{"compound": "YTOS", "space_group": "I4/mmm", "system": "calculated at 300 K", "method": "r2SCAN meta-GGA", "upper cut-off frequency enclosing 50% of the integrated spectral thermal conductivity κ(ω) for 100 nm grains [cm-1]": 115, "upper cut-off frequency enclosing 90% of the integrated spectral thermal conductivity κ(ω) for 100 nm grains [cm-1]": 331}
{"compound": "amorphous As₃₀Te₂₆S₂₄Se₂₀", "method": "r2SCAN+rVV10", "remark": "a learned potential made the glass", "optical relative permittivity ε_opt": 10.3, "ε_static": 18.7}
{"compound": "TiHfSe₄", "space_group": "C2/m", "method": "r2SCAN+rVV10", "main component V_zz of the EFG tensor at Hf [×10²¹ V/m²]": -7.10, "Hf quadrupolar asymmetry parameter η_Q": 0.11, "magnitude of the Hf quadrupole coupling constant [MHz]": 579, "Hf NQR frequency ν_NQR (highest line) [MHz]": 124, "main component V_zz of the EFG tensor at Ti [×10²¹ V/m²]": -1.71, "Ti quadrupolar asymmetry parameter η_Q": 0.09}
{"compound": "TaSbF10", "space_group": "P-1", "system": "holes", "method": "HSE06 + SOC", "remark": "The holes are so heavy that they may hop rather than move in bands, which the calculation assumes", "peak thermoelectric power factor per relaxation time at 300 K [×10¹⁰ W/(m K² s)]": 4.6, "peak thermoelectric power factor per relaxation time at 600 K [×10¹⁰ W/(m K² s)]": 6.0, "peak thermoelectric power factor per relaxation time at 900 K [×10¹⁰ W/(m K² s)]": 6.2}
{"compound": "Mo₂AcRbO₈", "space_group": "P4/nnc", "method": "r2SCAN meta-GGA", "energy above hull (E_hull) [meV per atom]": 0.0, "cohesive energy of the solid [eV per atom]": 5.84, "ρ [g/cc]": 5.10, "formation energy with SOC [eV per atom]": -2.646}
{"compound": "Hf₂KGeTe₂", "space_group": "P6₃/mmc", "method": "r2SCAN+rVV10", "E_f [eV per atom]": -0.99}
{"compound": "IrCo₃Sc₂ (0001)", "space_group": "R3̄m", "system": "terminated by 3 Co over Sc and, on the other side, terminated by Sc over Ir", "method": "r2SCAN meta-GGA", "mean E_surf [J m⁻²]": 2.35, "mean direction-averaged surface stress (tensile positive) [N/m]": 2.2}
{"compound": "CsSb₅Te₈ (401̄)", "space_group": "C2/m", "method": "r2SCAN+rVV10", "surface energy γ [J m⁻²]": 0.25}